DFT results

Q: What does r2SCAN give for Cu3Au-type Cu3Pd?
A: The density of states within about 0.2 eV of the Fermi level is 0.360 states/eV per atom, the Drude plasma energy (mean over directions) is 7.199 eV and the resistivity times mean free path, ρλ (mean over directions) is 8.026 10⁻¹⁶ Ω m².

Task: estimate the revPBE result for NbGa3 (space group I4/mmm) (on the lattice of NbAl3).
Answer: density of states within about 0.2 eV of the Fermi level 0.156 states/eV per atom and mean Fermi velocity 3.424 10⁵ m/s

Q: What does PBEsol give for monoclinic Co2Rh3Ru (space group C2/m) (+2.4% biaxial strain in the (001) plane)?
A: The density of states within about 0.2 eV of the Fermi level is 1.478 states/eV per atom, the spin polarisation near the Fermi level is -3.92 %, the largest spin moment on one atom is 1.357 μB and the mean in-plane stress, positive in tension is 12.49 GPa.

Q: What does PBE give for TaNbC (space group P3m1)?
A: The density of states within about 0.2 eV of the Fermi level is 0.296 states/eV per atom and the mean Fermi velocity is 3.496 10⁵ m/s.